Ni2CuIn (Amm2); PET-OMat-S (machine-learned potential); unit cell volume 213.4 Å³; number of formula units Z 4
NASICON-type silver zirconium phosphate; r²SCAN+rVV10; unit cell volume (hexagonal axes) 1543 Å³; number of atoms in the cell 108
GaAl2N3 (Imm2); DFT (PBEsol); unit cell volume 129.2 Å³; number of formula units Z 2
Cs2NaTaS4 (C2/c); r2SCAN meta-GGA; unit cell volume 1158 Å³; number of atoms in the cell 32
Rb2LiSb (F-43m); optB88-vdW; unit cell volume 539.6 Å³; number of atoms in the cell 16; volume per atom 33.72 Å³
Cs2AuInBr6 (Fm-3m); DFT (PBE); unit cell volume 1397 Å³; number of atoms in the cell 40
LaRu2Si2 (I4/mmm); PET-OMAD-S (machine-learned potential); unit cell volume 173.8 Å³; number of atoms in the cell 10; volume per atom 17.38 Å³
RbScC2S4O2 (P-1); DFT (PBEsol); unit cell volume 198.4 Å³; number of atoms in the cell 10
AgTaF9 (P1); r²SCAN+rVV10; unit cell volume (Z = 1) 147.1 Å³; volume per atom 13.37 Å³
BaScCuTe3 (Cmcm); DFT (PBEsol); unit cell volume 673.8 Å³; number of formula units Z 4
CdZnSSe (R3m); MACE-MPA-0 (machine-learned potential); unit cell volume (hexagonal axes) 298.1 Å³; number of atoms in the cell 12
LiHS (lithium hydrosulfide) (Ama2); r²SCAN+D4; unit cell volume (Z = 4) 185.6 Å³
C (Fd-3m); GFN1-xTB (tight binding); unit cell volume 44.53 Å³; number of atoms in the cell 8; volume per atom 5.566 Å³
AgCu (P4/mmm); DFT (PBEsol); unit cell volume 28.05 Å³; number of atoms in the cell 2; volume per atom 14.03 Å³
Ce2Fe12Co5 (R-3m); r2SCAN meta-GGA; unit cell volume (hexagonal axes, 57 atoms) 778.1 Å³
Cu4In3GaO8 (P-3m1); DFT (PBEsol); unit cell volume 206.2 Å³; number of atoms in the cell 16